Simulation summary

crystal	symmetry	case	functional	result
Ag2HgSiS4	Pmn21, no. 31	antisite Ag on the Hg sublattice (AgHg), under the most favorable growth conditions for the defect	r²SCAN with HSE06 band edges	formation energy with Fermi level at valence band top (charge +1) 1.05 eV; formation energy with Fermi level at valence band top (charge 0) 0.63 eV; formation energy with Fermi level at valence band top (charge -1) 0.70 eV; formation energy with Fermi level at valence band top (charge -3) 4.84 eV
pyrite-type MgTe2	Pa-3, no. 205	N substitutional on Te (NTe), under the most favorable growth conditions for the defect	r²SCAN+rVV10 with HSE06 band edges	formation energy with Fermi level at valence band top (charge 0) 3.71 eV; formation energy with Fermi level at valence band top (charge -1) 3.76 eV
Al4SiC4	P63mc, no. 186	antisite C on the Si sublattice (CSi), under the most favorable growth conditions for the defect	r²SCAN with HSE06 band edges	formation energy with Fermi level at valence band top (charge +1) 3.94 eV; formation energy with Fermi level at valence band top (charge 0) 4.36 eV; formation energy with Fermi level at valence band top (charge -1) 6.44 eV
SrCaMgSbAs	Cmc21	Li on Ca's site, in the growth that favours it most	r²SCAN+rVV10 with HSE06 band edges	formation energy with Fermi level at valence band top (charge 0) 1.86 eV; formation energy with Fermi level at valence band top (charge -1) 1.91 eV